orthorhombic CCaO5Te (space group Pbca, orthorhombic) by r²SCAN => Pugh's ratio B/G 1.89, longitudinal sound velocity 5.00 km/s, transverse speed of sound 2.79 km/s, Debye-averaged speed of sound 3.10 km/s, ΘD 395 K, minimum lattice contribution to the thermal conductivity 1.1 W m-1 K-1
monoclinic Ag2Al2Cu3 (space group C2/m, monoclinic), uniaxial [001] strain of -2% by GGA-PBEsol => softest optical mode frequency at q = 0 (negative if unstable) 85.75 cm-1